Simulation summary

At the DFT-r2SCAN level, TlCm3O6 in Cmc21 shows an average Bader volume of Tl of 19.0 Å3, a mean atomic basin volume of curium from Bader analysis of 17.3 Å3 and an average Bader volume of O of 13.8 Å3.
At the DFT-r2SCAN level, Pd3Ag in Imm2 shows an average Bader volume of Pd of 15.7 Å3 and an average Bader volume of Ag of 15.0 Å3.
At the DFT-r2SCAN level, Pd6GaAs in P4/mmm shows an average Bader volume of Pd of 15.3 Å3, an average Bader volume of Ga of 12.1 Å3 and an average Bader volume of As of 15.1 Å3.
According to r2SCAN+U, TaNbVO6 in P-31c has an average Bader volume of Ta of 9.0 Å3, an average Bader volume of Nb of 9.1 Å3, an average Bader volume of V of 9.1 Å3 and an average Bader volume of O of 12.2 Å3.
According to DFT-r2SCAN, Rh3Ir in P4/mmm has an average Bader volume of Rh of 13.5 Å3 and an average Bader volume of Ir of 14.7 Å3.
At the DFT-r2SCAN level, Ba2MgAl2 in C2/m shows an average Bader volume of Ba of 33.2 Å3, an average Bader volume of Mg of 13.5 Å3 and an average Bader volume of Al of 44.8 Å3.
At the r2SCAN+rVV10 level, Ba2AgSb in Amm2 shows an average Bader volume of Ba of 31.7 Å3, an average Bader volume of Ag of 38.3 Å3 and an average Bader volume of Sb of 46.9 Å3.
At the DFT-r2SCAN level, Cu6AuZn5 in Immm shows an average Bader volume of Cu of 12.4 Å3, an average Bader volume of Au of 18.9 Å3 and an average Bader volume of Zn of 12.1 Å3.
According to DFT-r2SCAN, half-Heusler YPdSb in F-43m has an average Bader volume of Y of 15.8 Å3, an average Bader volume of Pd of 23.2 Å3 and an average Bader volume of Sb of 32.1 Å3.
At the DFT-r2SCAN level, Cr5Si3 in I4/mcm shows an average Bader volume of Cr of 10.7 Å3 and an average Bader volume of Si of 14.8 Å3.
At the DFT-r2SCAN level, Y8RhAg2 in C2/m shows an average Bader volume of Y of 21.7 Å3, an average Bader volume of Rh of 44.0 Å3 and an average Bader volume of Ag of 40.8 Å3.
At the DFT-r2SCAN level, Rb3Ag2PdF9 in P-3m1 shows an average Bader volume of Rb of 24.8 Å3, an average Bader volume of Ag of 15.4 Å3, an average Bader volume of Pd of 12.2 Å3 and an average Bader volume of F of 14.3 Å3.
According to DFT-r2SCAN, MnPd2Au2 in C2/m has an average Bader volume of Mn of 11.0 Å3, an average Bader volume of Pd of 16.1 Å3 and an average Bader volume of Au of 18.3 Å3.
According to DFT-r2SCAN, Ba4Nb25O40 in P2/m has an average Bader volume of Ba of 22.2 Å3, an average Bader volume of Nb of 11.9 Å3 and an average Bader volume of O of 12.7 Å3.
According to DFT-r2SCAN, Ag2Bi in Fd-3m has an average Bader volume of Ag of 19.0 Å3 and an average Bader volume of Bi of 27.1 Å3.
According to r2SCAN+U, Fr3UCl6 in P21/c has an average Bader volume of Fr of 45.5 Å3, an average Bader volume of U of 21.8 Å3 and an average Bader volume of Cl of 38.3 Å3.